Computed values

## LiMnAs (space group P4/nmm, No. 129)
HSE results
calculated band gap: 1.4 eV